Simulation summary

tetragonal HfCuSiAs [P4/nmm] by r2SCAN → states at the Fermi level per eV per atom of its element (Hf 5d) 0.26, states at the Fermi level per eV per atom of its element (Cu 3d) 0.037, states at the Fermi level per eV per atom of its element (Si 3p) 0.14, states at the Fermi level per eV per atom of its element (As 4s) 0.004, states at the Fermi level per eV per atom of its element (As 4p) 0.095
rhombohedral SrTi(BO$_3$)$_2$ [R$\bar{3}$] by r2SCAN → mean on site force constant (Sr) 95 N/m, mean on site force constant (Ti) 355 N/m, mean on site force constant (B) 606 N/m, mean on site force constant (O) 324 N/m